First-principles data

* Sc2SeS2 (space group Immm, #71), magnesium substitutional on scandium: HSE06 (remark: further charges may be stable) (+1/−1) level relative to the valence band maximum 0.14 eV, (+1/−1) level's depth below the conduction band minimum 1.99 eV
* Ba2Si5N8 (space group Pmn21, #31): r²SCAN+U ΔSCF, scaled to measurement estimated energy of the first Ce³⁺ 4f–5d absorption band 2.78 eV